PET-OMat-S (machine-learned potential) predicts that Ag6InSn (space group P4/mmm, no. 123) has a conventional cell volume (Z = 1) of 153.8 Å³. r2SCAN+D3(BJ) predicts that cubic zinc sulphide has a unit-cell volume (8 atoms) of 154.1 Å³. r2SCAN+rVV10 gives GaHfF7 (space group Cmmm, no. 65) a unit cell volume of 215.5 Å³, a number of atoms in the cell of 18 and a volume per atom of 11.97 Å³. PBEsol predicts that calcium orthostannate (space group P2_1/c, no. 14) has a cell volume V (28 atoms) of 422.0 Å³.